Calculated properties

* Cd5Rb2As4(111) surface (space group #63), slab: large: RPBE (remark: relaxed again to a volume 9% larger than its try's) RPBE-calculated oxygen adsorption energy ΔE_O* 0.91 eV